Simulation summary

compound, symmetry, functional, result
SnSi6CGe6, Cm, PET-OMAD-S (machine-learned potential), cell volume V 558.5 Å³; number of formula units Z 2; volume per atom 19.95 Å³
AgCuSSe3SnSr, #1, r²SCAN, cell volume V 203.0 Å³; number of formula units Z 1
NaO3V, #148, r²SCAN, "cell volume V (hexagonal axes, 30 atoms) 339.6 Å³"
delafossite CoO2Pd, -, MACE-MPA-0 (machine-learned potential), cell volume V (hexagonal axes) 131.9 Å³; number of formula units Z 3
Li2InAlSe2S2, C2, r²SCAN, cell volume V 362.6 Å³; number of atoms in the cell 16
AsCdIn4Rb2, #129, PBEsol, cell volume V (16 atoms) 481.0 Å³
Sr2ZrTiO6, P4/mmm, AM05+U, cell volume V 132.0 Å³; number of formula units Z 1
GeO4Ru, #65, PET-OMAD-S (machine-learned potential), cell volume V 120.2 Å³; number of atoms in the cell 12
BP, #187, LDA, cell volume V 62.02 Å³; number of atoms in the cell 4; volume per atom 15.51 Å³
AgH4NS4W, #82, SCAN+rVV10, cell volume V (Z = 2) 362.3 Å³; volume per atom 16.47 Å³
C2CaN4Tl2, #164, r2SCAN+rVV10, cell volume V (9 atoms) 158.6 Å³
Co5MoPtTa, #5, PET-OMat-S (machine-learned potential), cell volume V 598.3 Å³; number of formula units Z 6